We ran PBEsol on SrCuIn in C2/m and found that its cell volume V is 293.0 Å³ and its number of formula units Z is 4.

When cubic Ta2VFe in Pm-3m is calculated with PBEsol, the unit-cell volume is 230.9 Å³ and the number of atoms in the cell is 16.

We ran r²SCAN on orthorhombic Na5GaGe2 in Ibam and found that its unit-cell volume (Z = 4) is 705.0 Å³.

When MgCdSSe in Pmm2 is calculated with PW91+U, the unit cell volume is 105.2 Å³, the number of formula units Z is 1 and the volume per atom is 26.29 Å³.

We ran HSE06+D3(BJ) on orthorhombic SbN2F5 in Immm and found that its unit cell volume (Z = 2) is 279.5 Å³.

When orthorhombic InAlSeS in Pnma is calculated with rev-vdW-DF2, the cell volume V is 404.6 Å³ and the number of formula units Z is 4.

When LaMgNi in P-62m is calculated with r²SCAN, the conventional cell volume is 199.8 Å³ and the number of atoms in the cell is 9.

We ran vdW-DF on fluorite-type SiO2 and found that its unit-cell volume (Z = 4) is 100.4 Å³ and its volume per atom is 8.364 Å³.

When orthorhombic Zr2Ir2SiGe in Pmn21 is calculated with mBEEF, the unit cell volume is 192.3 Å³ and the number of atoms in the cell is 12.

When monoclinic BiS2 in C2/c is calculated with r²SCAN, the unit cell volume (Z = 8) is 607.5 Å³.

When triclinic Cu2Ta2O7 in P-1 is calculated with r²SCAN+U, the conventional cell volume is 287.8 Å³ and the number of formula units Z is 2.

When scheelite ZrGeO4 is calculated with r²SCAN, the unit cell volume is 251.5 Å³, the number of formula units Z is 4 and the volume per atom is 10.48 Å³.

We ran vdW-DF2 on tetragonal Ti3NbCN3 in P4mm and found that its unit cell volume (8 atoms) is 85.16 Å³.

We ran PBE+D3(BJ) on trigonal MoWS4 in P-3m1 and found that its unit-cell volume (12 atoms) is 208.1 Å³.

We ran r²SCAN on monoclinic Pd3PtGe4 in Pm and found that its unit cell volume (Z = 1) is 129.8 Å³ and its volume per atom is 16.22 Å³.

When hexagonal Co3Ni2Ge3B in P63/mcm is calculated with r²SCAN, the volume of the conventional unit cell (Z = 2) is 202.0 Å³ and the volume per atom is 11.22 Å³.

When CuGaHfTiO6 in R3 is calculated with SevenNet-l3i5 (machine-learned potential), the volume of the unit cell (hexagonal axes, Z = 3) is 329.8 Å³.

When orthorhombic SrZnSb2 in Pnma is calculated with PBE, the unit-cell volume is 455.8 Å³ and the number of atoms in the cell is 16.

When PbGe2Te3 in Cm is calculated with LDA, the cell volume V (12 atoms) is 333.4 Å³.

When hexagonal Nd12Re5C15 in P-62m is calculated with r²SCAN, the unit cell volume (Z = 1) is 561.0 Å³.

When InP3 in R-3m is calculated with r²SCAN, the unit cell volume (hexagonal axes) is 489.4 Å³ and the number of atoms in the cell is 24.

When monoclinic CaSb4 in P21/c is calculated with PET-MAD-S 1.6 (machine-learned potential), the cell volume (10 atoms) is 360.3 Å³ and the volume per atom is 36.03 Å³.

We ran r²SCAN on triclinic Sr4GeSi3O8(OH)8 in P1 and found that its unit cell volume (32 atoms) is 354.2 Å³ and its volume per atom is 11.07 Å³.

When anatase HfO2 is calculated with vdW-DF-C09, the unit cell volume is 167.1 Å³ and the number of atoms in the cell is 12.

When Ni7AlP in Pmmm is calculated with r²SCAN, the cell volume V is 198.9 Å³ and the number of formula units Z is 2.

We ran PBEsol on monoclinic Y4PSe2Te in P2/m and found that its cell volume is 193.2 Å³ and its number of formula units Z is 1.

When orthorhombic MgSO4 in Pmn21 is calculated with PET-OMAD-S (machine-learned potential), the unit-cell volume (12 atoms) is 129.1 Å³.

We ran PBEsol on Ag2CuAsS4 in Fmm2 and found that its cell volume is 654.0 Å³ and its number of atoms in the cell is 32.

When tetragonal Fe7Ni in I4/mmm is calculated with N12, the conventional cell volume is 176.5 Å³ and the number of atoms in the cell is 16.

We ran r²SCAN on tetragonal Pd2Cu10AgAu11 in P4/mmm and found that its conventional cell volume is 710.4 Å³ and its number of formula units Z is 2.

We ran PBEsol on orthorhombic Y2OS2 in Ibam and found that its unit cell volume (Z = 4) is 376.6 Å³.

We ran PBE on Cu6SnGe in Pmm2 and found that its volume of the conventional unit cell (8 atoms) is 110.8 Å³.